Calculated properties

r²SCAN gives AgNCO (space group R3m) a cell volume (hexagonal axes) of 177.5 Å³, a number of formula units Z of 3 and a volume per atom of 14.79 Å³.
r²SCAN predicts that antiperovskite Tb₃SnC has a cell volume (Z = 1) of 117.8 Å³.
r²SCAN predicts that TaNb₂AsO₁₀ (space group Pm) has a cell volume of 186.1 Å³ and a number of atoms in the cell of 14.
GGA-PBEsol gives TaTi₂N₃ (space group Cm) a cell volume of 119.2 Å³ and a number of atoms in the cell of 12.
PBE+U predicts that RbKNiF₄ (space group P4/mmm) has a cell volume (14 atoms) of 229.2 Å³.
r²SCAN+rVV10 gives Sr₂Pd₄Bi₃Sb (space group P-4m2) a cell volume of 246.9 Å³ and a number of formula units Z of 1.
r²SCAN gives Zn2P2S7 (space group C2) a cell volume of 477.4 Å³ and a number of formula units Z of 2.
EAM (force field) gives CoFe (space group C2/m) a cell volume (Z = 12) of 272.7 Å³.
GGA-PBEsol gives ErZrC₄ (space group Pmmm) a cell volume (6 atoms) of 61.24 Å³.
PBE+U gives Mn₃Co₄AgO₁₂ (space group Im-3) a cell volume of 395.6 Å³ and a number of atoms in the cell of 40.
r²SCAN+rVV10 predicts that Ba₈Rh₂Au (space group C2/m) has a cell volume (22 atoms) of 1042 Å³.
r²SCAN gives Cu₃SbS₄ (space group P-43m) a cell volume of 155.0 Å³ and a number of formula units Z of 1.
GGA-PBEsol gives Ca6AuSiN2 (space group Fm-3m) a cell volume of 862.1 Å³, a number of formula units Z of 4 and a volume per atom of 21.55 Å³.
r²SCAN predicts that LiBaAlP₂ (space group C2/m) has a cell volume of 445.2 Å³ and a number of formula units Z of 4.
r²SCAN predicts that Sc₃O (space group P6₃/mcm) has a cell volume of 146.6 Å³ and a number of atoms in the cell of 8.
r²SCAN+D3(BJ) gives Hf₂Zr₃Se₇Te₃ (space group Cm) a cell volume (30 atoms) of 816.8 Å³.